## tetragonal BRh₃Sn (space group P4/mbm, #127)
r2SCAN results
unit cell volume: 139.1 Å³
number of atoms in the cell: 10

## orthorhombic Pb₃SnTe₄ (space group Pmm2, #25)
r²SCAN+rVV10 results
unit cell volume: 269.6 Å³
number of formula units Z: 1

## RhPb (space group P6/mmm)
r2SCAN results
cell volume (Z = 3): 126.1 Å³

## RbNa3Ga4Se6 (space group C2/m)
r²SCAN+rVV10 results
volume of the unit cell: 711.2 Å³
number of formula units Z: 2